Computed values

hybrid DFT (HSE06) run on non-crystalline Si₄₀N₄₀O₂₀, S-for-N substitution (remark: this method failed its lab check in oxides; a learned potential made the glass) finished: standard deviation over sites of the transition level above valence band (+1/0) = 0.27 eV, standard deviation over sites of the transition level above valence band (0/-1) = 0.78 eV, standard deviation over sites of the transition level above valence band (+1/-1) = 0.34 eV